DFT results

Nb₂Cu₃O₈ in No. 2, (010) slab / r²SCAN / surface energy γ: 0.9 J/m2
TaTiSbO₆ in No. 2, (001) slab / r²SCAN / surface energy γ: 0.5 J/m2
PrFe4B4 in P42/n, (210) surface / r²SCAN / surface energy γ: 2.1 J/m2
Zr₅Si₄O₂S₄ in No. 107, (001) slab / r²SCAN / surface energy γ: 0.4 J/m2
Ir₄Mn in No. 87, (101) slab, a half-occupied layer of Mn termination above Ir / r²SCAN / surface energy γ: 2.8 J/m2
Y₂SiP in No. 63, (111) slab / r²SCAN / surface energy γ: 0.9 J/m2
Ga₃Ca₃Ge₂SbO₁₄ in No. 150, (101̄0) slab / GGA-PBEsol / surface energy γ: 0.9 J/m2
α-tetraselenium tetranitride, (130) slab / r2SCAN+rVV10 / surface energy γ: 0.2 J/m2
Mg3Se2S in Cc, (101) surface / r2SCAN+rVV10 / surface energy γ: 0.7 J/m2
SnPd₅ in No. 155, (101̄0) slab, 8.3 Å thick / HSE (remark: doubtful: it includes the strain energy of another functional's geometry) / surface energy γ: 1.5 J/m2
MnCo3Al2 in P4/mmm, (101) surface, 10.7 Å film / r²SCAN (remark: doubtful: the cell isn't fully relaxed) / surface energy γ: 2.5 J/m2
Sr₆MgSnB₆O₁₈ in No. 148, (101̄1) slab / r²SCAN / surface energy γ: 1.1 J/m2
In₂BiTe₄ in No. 87, (301) slab / r2SCAN+rVV10 / surface energy γ: 0.3 J/m2
HfLa₄As₅ in No. 79, (100) slab, 14.1 Å thick / SevenNet-l3i5 (machine-learned potential) / surface energy γ: 0.8 J/m2
BiCuSr in No. 194, (0001) slab / r²SCAN / surface energy γ: 0.8 J/m2
K2Zn5As4 in Cmcm, (111) surface / r2SCAN+rVV10 / surface energy γ: 0.6 J/m2
Pb₂Pt₃Se₂ in No. 63, (130) slab, Se (out of Pt₂Se) termination above Pt, Pb, 2 Pt (out of Pt₂Se) and Se / r²SCAN / surface energy γ: 0.4 J/m2
Ga₂Co₅Fe in No. 139, (100) slab / r²SCAN / surface energy γ: 1.9 J/m2
LiKS in No. 194, (112̄0) slab, 6.2 Å thick / PET-OMat-S (machine-learned potential) / surface energy γ: 0.5 J/m2
PdAu2Zn2 in R-3m, (0001) surface, 9.5 Å film / GGA-PBEsol / surface energy γ: 1.1 J/m2
ScAsS in No. 62, (103) slab / r²SCAN / surface energy γ: 0.7 J/m2
CaSrGe in No. 216, (110) slab, 7.8 Å thick / r²SCAN / surface energy γ: 0.7 J/m2
Ni₄Ge₃Si in No. 11, (102̄) slab, spin-restricted / r²SCAN / surface energy γ: 1.6 J/m2
clinopyroxene MnCaSi₂O₆, (111̄) slab / r2SCAN+U / surface energy γ: 1.0 J/m2